Computed values

Formula, Space group, Method, Result
Zn4SSe2Te, P3m1, PBEsol, volume of the conventional unit cell (8 atoms) 183.1 Å³; volume per atom 22.89 Å³
rhombohedral LaLiSTe, "R-3m, No. 166", r2SCAN, "volume of the unit cell (hexagonal axes, Z = 6) 670.2 Å³; volume per atom 27.92 Å³"
Ir3SbS7, R3, r2SCAN+rVV10, "conventional cell volume (hexagonal axes, 33 atoms) 587.7 Å³"
tetragonal EuNiGa6, "P4/mmm, No. 123", HSE06, conventional cell volume (Z = 1) 145.3 Å³
orthorhombic NbMo, "Cmmm, No. 65", r2SCAN, unit-cell volume (Z = 2) 66.74 Å³; volume per atom 16.68 Å³
bromellite (beryllia), -, PBE0, unit-cell volume 27.24 Å³; number of atoms in the cell 4
tetragonal Gd3Pd2N3, "I4/mmm, No. 139", PBE, unit-cell volume 256.6 Å³; number of atoms in the cell 16
hexagonal Mg5Zn4, "P63/mcm, No. 193", r2SCAN, unit cell volume (18 atoms) 328.7 Å³; volume per atom 18.26 Å³